{"compound": "Ba3GaO", "space_group": "Pm-3m", "method": "DFT-PBEsol", "Poisson's ratio (Hill average)": 0.293, "longitudinal speed of sound in a polycrystal [km/s]": 3.350, "transverse speed of sound in a polycrystal [km/s]": 1.812, "elastic Debye temperature [K]": 192.5}
{"compound": "Ca2NiSbO6", "space_group": "Fm-3m", "method": "PET-OMAD-S (machine-learned potential)", "Poisson's ratio (Hill average)": 0.328, "longitudinal speed of sound in a polycrystal [km/s]": 6.908, "transverse speed of sound in a polycrystal [km/s]": 3.496, "elastic Debye temperature [K]": 517.8}
{"compound": "antiperovskite La3InN", "space_group": "Pm-3m", "method": "DFT (r2SCAN)", "Poisson's ratio (Hill average)": 0.231, "longitudinal speed of sound in a polycrystal [km/s]": 4.423, "transverse speed of sound in a polycrystal [km/s]": 2.615, "elastic Debye temperature [K]": 287.1}
{"compound": "double perovskite Ba2MnWO6", "method": "DFT (r2SCAN)", "remark": "not the ground state", "Poisson's ratio (Hill average)": 0.296, "longitudinal speed of sound in a polycrystal [km/s]": 5.525, "transverse speed of sound in a polycrystal [km/s]": 2.972, "elastic Debye temperature [K]": 411.3}
{"compound": "BaSrScFeO6", "space_group": "F-43m", "method": "DFT-PBEsol", "remark": "not the ground state", "Poisson's ratio (Hill average)": 0.257, "longitudinal speed of sound in a polycrystal [km/s]": 7.072, "transverse speed of sound in a polycrystal [km/s]": 4.043, "elastic Debye temperature [K]": 582.5}
{"compound": "Sr2ZrTaO6", "space_group": "Fm-3m", "system": "in the Ba2ZrTaO6 lattice", "method": "DFT-PBEsol", "Poisson's ratio (Hill average)": 0.288, "longitudinal speed of sound in a polycrystal [km/s]": 6.249, "transverse speed of sound in a polycrystal [km/s]": 3.409, "elastic Debye temperature [K]": 469.3}
{"compound": "CoRu7", "space_group": "Fm-3m", "method": "DFT-PBEsol", "Poisson's ratio (Hill average)": 0.242, "longitudinal speed of sound in a polycrystal [km/s]": 7.064, "transverse speed of sound in a polycrystal [km/s]": 4.121, "elastic Debye temperature [K]": 578.7}